HgBe3S2Se2 (No. 25) / r2SCAN / unit cell volume 146.4 Å³ / number of atoms in the cell 8
KIF2 (No. 194) / HSE06 / cell volume (Z = 2) 213.8 Å³ / volume per atom 26.72 Å³
MgAg4Sb2 (No. 166) / PET-MAD-S 1.6 (machine-learned potential) / unit-cell volume (hexagonal axes, 21 atoms) 440.8 Å³ / volume per atom 20.99 Å³
Lu2Pt2Al (C2/m) / r2SCAN / volume of the conventional unit cell 197.5 Å³ / number of atoms in the cell 10
V2C (No. 164) / r2SCAN / cell volume (Z = 1) 32.28 Å³ / volume per atom 10.76 Å³
SrCl2 (P63/mmc) / HSE06+D3 / volume of the unit cell 149.7 Å³ / number of formula units Z 2
Cr2N (No. 162) / PET-OMat (a learned potential that was trained on PBE), at its own relaxed structure and not DFT's / unit cell volume 86.49 Å³ / number of atoms in the cell 9
Lu2S2BrI (No. 25) / LDA / conventional cell volume (6 atoms) 167.9 Å³
HfRu2TiO8 (No. 99) / PBEsol / volume of the conventional unit cell 113.7 Å³ / number of formula units Z 1
Y4CdBr12 (No. 12) / r2SCAN+rVV10 / unit cell volume 2459 Å³ / number of atoms in the cell 68 / volume per atom 36.16 Å³
Rb3Nb2AsSe11 (No. 9) / r2SCAN / cell volume V 2081 Å³ / number of atoms in the cell 68
rock-salt InN (Fm-3m) / PBE / unit cell volume (8 atoms) 106.3 Å³